DFT results

Hf3Zr3MnBi2 (P-62m) was studied in r2SCAN, where its electrons per atom (filled shells, Bi 6s) equals 1.6, its band centre from the Fermi level (filled shells, Bi 6s) equals -11.96 eV, its electrons per atom (filled shells, Bi 6p) equals 3.6 and its band centre from the Fermi level (filled shells, Bi 6p) equals -3.73 eV. Pd3Cu2In2 (#166) was studied in r2SCAN, where its calculated band gap equals 0.00 eV. Pd3ScO6 (#65) was studied in r2SCAN, where its Curie Weiss temperature equals 77 K. Within PBEsol, Sc9Hf2Zr (#71) (uniaxial strain ∥ [010]: -2.25%, transverse dimensions constant) is found to have a lowest optical phonon at the zone centre (negative if imaginary) of 78.71 cm⁻¹. Within r2SCAN, CsCl-type YbCd is found to have a mean on site force constant (Yb) of 63 N/m and a mean on site force constant (Cd) of 45 N/m. Within HSE06, a H(i) center in ordered ZnSe0.75S0.25 (#215) is found to have a transition level above valence band (+1/-1) of 1.92 eV and a transition level below conduction band (+1/-1) of 0.66 eV. Within r²SCAN+rVV10, Tl2Cu2PuTe4 (#12) is found to have a states at Fermi level with spin-orbit coupling of 0.28 per eV per atom. Ag3In2GaO6 (C2/m) was studied in SevenNet-l3i5 (machine-learned potential), where its lowest optical phonon at the zone centre (negative if imaginary) equals 54.22 cm⁻¹. Within r2SCAN, Ga6Al (#123) is found to have a shear modulus of 5.9 GPa, a Young's modulus of 17.1 GPa, a Poisson ratio of 0.45, a density of 5.84 g/cm³, a hydrostatic bulk modulus of 60.6 GPa and a universal anisotropy index of 17. Within r²SCAN+rVV10 with HSE06 band edges, monoclinic Nb2O5(100) on a trigonal GaPO4(10-10) substrate is found to have a valence offset (film less substrate) of 2.44 eV and a conduction offset (film less substrate) of -0.168 eV. Within r2SCAN, BaCuF4 (#36) is found to have an elastic constant (C11) of 103 GPa, an elastic constant (C12) of 31.6 GPa, an elastic constant (C13) of 53.5 GPa, an elastic constant (C22) of 98.5 GPa, an elastic constant (C23) of 37.1 GPa and an elastic constant (C33) of 112 GPa. SnGe11 (#5) was studied in HLE17, where its calculated gap between filled and empty levels equals 0.180 eV. GdBiV2O8 (#119) was studied in r2SCAN, where its mean electron effective mass equals 1.60 electron masses. Within r2SCAN, Sc2Mg (P-3m1) is found to have an electrons per atom (filled shells, Sc 3d) of 1.9 and a band centre from the Fermi level (filled shells, Sc 3d) of -0.94 eV. Tl-1212 TlSr2YCu2O7 was studied in HSE06, where its sizes of the largest moments within atomic spheres (Cu) equals 0.67 μB. Within r²SCAN+rVV10, BaTb2Te4 (#62) (remark: 4f levels left out) is found to have an energy above hull of 0.0 meV/atom, a density of 6.46 g/cm³ and a formation energy with spin-orbit coupling of -1.830 eV/atom.